{"formula": "Cs2Sr2BiP", "sg": "P4mm", "xc": "r2SCAN shifted to the HSE06 gap with spin–orbit coupling", "calculated onset energy in excess of the band gap Eg [eV]": 0.35, "E_onset (direct absorption, α = 10/μm) [eV]": 2.21, "absorption coefficient at 589 nm from direct transitions [per μm]": 7.6, "ideal solar conversion efficiency of a 0.5 micron thick PV cell without phonon-assisted absorption [%]": 25.3}
{"formula": "HgBeS2", "sg": "R3m", "xc": "PET-OMAD-S (machine-learned potential)", "remark": "without LO-TO splitting", "ω_max(Γ) [cm^-1]": 592}
{"formula": "KHSeO3", "sg": "P-1", "xc": "HSE06+BSE", "EB of the lowest-lying direct exciton [eV]": 1.883, "E_opt (first bright exciton) [eV]": 4.290, "refractive index at 589 nm including excitonic effects": 1.820}
{"formula": "Pt2SnS6", "sg": "C2/m", "case": "Sb_Sn defect, in the growth limit that most favours this defect", "xc": "r2SCAN+rVV10 with HSE06 band edges", "defect formation energy ΔHD,q (q = +1, EF = EV) [eV]": -0.86, "defect formation energy ΔHD,q (q = 0, EF = EV) [eV]": 0.51, "defect formation energy ΔHD,q (q = -1, EF = EV) [eV]": 2.31}